Computed values

Crystal; Space group; System; Method; Remark; Result
Na3MoO4Cl; P4/nmm; -; r²SCAN shifted to the HSE06 gap; -; "real part of the refractive index at 589 nm with the electric field perpendicular to c 1.74; c-axis refractive index at 589 nm 1.78"
Ta6CrGa2; P-62m; -; r2SCAN; -; "unscreened intraband plasma energy 3.90 eV; smallest principal value of unscreened ħω_p 2.52 eV; lowest plasmon frequency 20.63 eV; percentage of solar radiation absorbed by an opaque slab 43 %; daylight transmission at 10 nm thickness 19 %; width of the energy range where the principal components of Re ε differ in sign 0.00 eV"
Ti4CrGa3; I4/mmm; -; r2SCAN; -; "imaginary part of the interband dielectric function at 0.5 eV 22; imaginary part of the interband dielectric function at 0.75 eV 32; imaginary part of the interband dielectric function at 1 eV 27; imaginary part of the interband dielectric function at 1.25 eV 24; imaginary part of the interband dielectric function at 1.5 eV 31; imaginary part of the interband dielectric function at 2 eV 29"
InNb2S4; Imm2; -; G₀W₀@r²SCAN; -; "G0W0/r2SCAN relative band narrowing at E_F -7 %; G0W0 occupied bandwidth (r2SCAN starting point) 7.19 eV; Z(E_F) from r2SCAN-based G0W0 0.641"
AgOF; P-1; -; r2SCAN; -; "hydrostatic pressure coefficient of the energy gap -48.7 meV/GPa; theoretical ∂E_g/∂(ln V) 0.88 eV; d(log moment)/d(log volume) 0.09; B 18.0 GPa"
Ba2Mg3H10; C2/m; -; r2SCAN; -; E_f -0.5 eV/atom
ordered Ba0.25Ca0.75Pd2; P3m1; -; r2SCAN; -; "barium 5d density of states at the Fermi energy per eV per barium atom 0.19; calcium 3d density of states at the Fermi energy per eV per calcium atom 0.11; palladium 4d density of states at the Fermi energy per eV per palladium atom 0.20"
BiScSe3; P21/m; at 300 kelvin; r²SCAN+rVV10; -; "κ_ph 2.0 W/(m·K); k_L (no isotope scattering) 2.0 W/(m·K); polycrystalline lattice thermal conductivity (100 nm grain size) 1.3 W/(m·K); phonon thermal diffusivity 1.4 mm²/s; volumetric specific heat at constant volume 1.45 MJ/(m³ K); heat-capacity-weighted mean anharmonic linewidth relative to frequency (%) 2.6"
Ag2BiO3; Pnn2; Zn_{Ag} defect (3-fold site), substitution level 1/8; PBEsol; -; ΔE_sub -1.9 eV
HfO2; Pmn21; at 600 kelvin; r2SCAN; -; "third- to second-order force ratio F_3/F_2 in percent at classical thermal displacements 17; percent 4-phonon contribution to τ⁻¹ of heat-carrying phonons 8; off-diagonal contribution to lattice thermal conductivity in percent 7"
MgHgZn2Se4; I-42m; -; r²SCAN+rVV10 shifted to the HSE06 gap; -; "real part of the refractive index at 589 nm with the electric field perpendicular to c 2.82; c-axis refractive index at 589 nm 2.84"
Sn2Nb2O7; C2/m; -; r2SCAN; -; "effective mass m_n* for electrons 36° away from the c axis 1.1 m0; electron effective mass along the b axis 1.3 m0; electron eff. mass (36° off the (100) normal) 2.1 m0"
Ag3NbTe4; P-43m; -; r²SCAN+rVV10; -; "EFG V_zz (Ag) -4.16 ×10²¹ V/m²; (V_xx − V_yy)/V_zz at the Ag site 0.00; EFG V_zz (Nb) 0.00 ×10²¹ V/m²; EFG V_zz (Te) -6.34 ×10²¹ V/m²; (V_xx − V_yy)/V_zz at the Te site 0.00"
La4Bi2PSe; P2/m; -; r²SCAN+rVV10; -; theoretical SOC-corrected band gap 0.00 eV
BaMgZnGa; R3m; -; r2SCAN; -; "EFG V_zz (Ba) -8.71 ×10²¹ V/m²; (V_xx − V_yy)/V_zz at the Ba site 0.00; abs(C_Q) for Ba 49.7 MHz; highest NQR transition frequency for Ba 24.9 MHz; EFG V_zz (Mg) 1.90 ×10²¹ V/m²; (V_xx − V_yy)/V_zz at the Mg site 0.00"
Sc3Rh2Si2; Pbcm; -; r2SCAN; -; magnetization M 0.1 μ_B/atom
RuP3O9; P-1; at 600 kelvin; r2SCAN; -; "third- to second-order force ratio F_3/F_2 in percent at classical thermal displacements 19; percent 4-phonon contribution to τ⁻¹ of heat-carrying phonons 35; off-diagonal contribution to lattice thermal conductivity in percent 20"
Zn2Ga10Sn; Fmmm; -; r2SCAN; -; density of states at the Fermi level 0.37 per eV per atom
C5H3CdN5O2; P21/c; -; r²SCAN+rVV10; -; "ΔE_hull 284 meV per atom; cohesive energy (E_coh) 4.94 eV/atom; density 2.50 g cm⁻³"
Yb (100) [Fm-3m]/Ba3SiO5 (001) [I4/mcm]; -; -; r²SCAN+rVV10 with HSE06 band edges; this method failed a lab check: a barrier's change between two metals on one substrate; "n-SBH 1.66 eV; p-SBH 3.27 eV"
Cr3Si-type V3Pt; -; Ru_{V} defect, substitution level 1/24; HSE06; -; ΔE_sub 0.1 eV
Sc2ZrAuN; P4/mmm; -; r2SCAN; -; "mean Sc Bader volume 10.9 Å³; mean Zr Bader volume 14.8 Å³; mean Au Bader volume 35.3 Å³; mean N Bader volume 13.1 Å³"
BaMgAgSb2; I-4m2; -; r²SCAN+rVV10; -; "abs(C_Q) for Mg 0.736 MHz; highest NQR transition frequency for Mg 0.221 MHz; EFG V_zz (Ag) -0.09 ×10²¹ V/m²; (V_xx − V_yy)/V_zz at the Ag site 0.00; EFG V_zz (Sb) 21.6 ×10²¹ V/m²; (V_xx − V_yy)/V_zz at the Sb site 0.53"
Pb2CdSnSe4; R3m; -; PET-OMat-S (machine-learned potential); -; "C44 20.60 GPa; Voigt-Reuss-Hill Poisson ratio ν_VRH 0.346; longitudinal acoustic velocity (polycrystalline average) 3.104 km/s; polycrystalline transverse sound velocity 1.505 km/s; Debye temperature from elastic wave velocities 166.1 K"